1. monoclinic Sr2(O2)F2 [#12]: HSE06+D3 average volume per atom 15 A^3/atom
2. CuAu-I Ga0.5Al0.5As, (100) plane strained biaxially by -0.75%: optPBE-vdW average volume per atom 24 A^3/atom
3. cubic ordered Sc0.75Al0.25N [#221]: hybrid DFT (HSE06) average volume per atom 11 A^3/atom
4. CaYNi4Si4 [P4/mmm]: DFT (r2SCAN) average volume per atom 15 A^3/atom
5. monoclinic Tl2ZrBr6 [#12]: DFT (LDA) average volume per atom 29 A^3/atom
6. tetragonal La5CS4 [#87]: DFT (r2SCAN) average volume per atom 25 A^3/atom
7. cubic Pt2Sc2O7 [#227]: DFT (r2SCAN) average volume per atom 11 A^3/atom
8. monoclinic RbFeNbSe3 [#11]: DFT (r2SCAN) average volume per atom 25 A^3/atom